Computed values

r2SCAN+U gives orthorhombic CsBaMnO$_4$ (space group No. 62) an electrons per atom (filled shells, O 2p) of 5.0 and a band centre from the valence band top (filled shells, O 2p) of -2.84 eV. r2SCAN+rVV10 predicts that triclinic Tl$_2$SiTe$_3$ (space group No. 2) has an electrons per atom (filled shells, Te 5p) of 4.3 and a band centre from the valence band top (filled shells, Te 5p) of -2.11 eV. r²SCAN predicts that monoclinic MgInSn$_4$ (space group No. 14) has an electrons per atom (filled shells, Sn 5p) of 2.5 and a band centre from the Fermi level (filled shells, Sn 5p) of -3.12 eV. r²SCAN predicts that triclinic Cu$_5$O$_4$(AsO$_4$)$_2$ (space group No. 2) has an electrons per atom (filled shells, Cu 3d) of 9.0, a band centre from the valence band top (filled shells, Cu 3d) of -2.82 eV, an electrons per atom (filled shells, As 4s) of 0.5, a band centre from the valence band top (filled shells, As 4s) of -9.27 eV, an electrons per atom (filled shells, As 4p) of 1.2 and a band centre from the valence band top (filled shells, As 4p) of -5.28 eV.